First-principles data

With r²SCAN, we obtain for BiO2 (space group Pmc21) an enthalpy of formation of -0.96 eV/atom.

Calculations on Ce$_2$Cl$_3$O (space group C2/m) with HSE yield a calculated smallest direct gap of 1.79 eV.

With r²SCAN, we obtain for Ca$_4$MgZn$_2$ (space group R-3m) a 450 nm reflectance of 50 %, a 550 nm reflectance of 50 %, a 633 nm reflectance of 60 % and a 650 nm reflectance of 63 %.

With r²SCAN, we obtain for a (1 1 1) slab of GeRh$_2$ (space group Fm-3m) a γ$_{surf}$ of 1.66 J/m².

Calculations on GaK$_3$Te$_3$ (space group P2$_1$/c) with r2SCAN+rVV10 yield a m* of holes at 4° from the c-axis of 1.4 m0, a b-axis hole effective mass of 2.0 m0 and a hole effective mass at 4° from the normal to the bc plane of 8.1 m0.

Calculations on BaF$_7$FeNi (space group Cc) with r2SCAN+U and HSE06 (remark: signs depend on the cell's orientation) yield a d$_{31}$ of 2.0 pC/N, a d$_{32}$ of -1.0 pC/N, a d$_{33}$ of -2.3 pC/N and a d$_{35}$ of -0.3 pC/N.

Calculations on Br$_4$INSc$_4$ (space group C2/m) with r2SCAN+rVV10 yield a density of electronic states at ε$_F$ of 0.10 per eV per atom.

With r2SCAN+rVV10, we obtain for Al$_2$MgN$_4$Si (space group Pc) an enthalpy of formation of -1.52 eV/atom.

Calculations on Li$_4$NbO$_5$Rb (space group P-1) with r²SCAN yield a conduction-band effective mass of 5.00 m0.

Calculations on C$_{16}$H$_{22}$N$_8$O (space group C2) with r2SCAN+rVV10 yield a b-axis electron effective mass of 2.7 m0, an electron effective mass at 6° from the c axis of 3.2 m0 and an electron effective mass m* along a direction tilted 6° from the reciprocal axis a* of 4.5 m0.

With r²SCAN, we obtain for Ir$_2$PdZn$_9$ (space group P4/mmm) a density of electronic states at ε$_F$ of 0.34 per eV per atom.

Calculations on Pt and Sb on each other's sites in NiAs-type PtSb (space group P63/mmc) (charge: 0) with r²SCAN yield a formation energy of a pair of neighbouring anti-site defects of 3.25 eV.

Calculations on In$_3$Sr$_2$ (space group Fdd2) with r²SCAN yield an Im ε$_{inter}$ at ħω = 0.5 eV of 59, an Im ε$_{inter}$ at ħω = 0.75 eV of 39, an Im ε$_{inter}$ at ħω = 1 eV of 35, an Im ε$_{inter}$ at ħω = 1.25 eV of 37, an Im ε$_{inter}$ at ħω = 1.5 eV of 29 and an Im ε$_{inter}$ at ħω = 2 eV of 18.

With r2SCAN-L, we obtain for an ultrathin sheet of PtS$_3$SeSn (space group Cm) (3-layer) (remark: doubtful) a surface ionization potential of 6.33 eV.

With r²SCAN, we obtain for B$_{21}$H$_{18}$K (space group C2) a highest LO frequency of the IR-active modes of 2755 cm^-1.

With r2SCAN+U, we obtain for MnFeZr2O5N (space group P31m) a magnetisation with non-collinear order allowed of 0.00 T and a m$_{net}$ per magnetic atom (spins free to rotate) of 0.00 μ_B.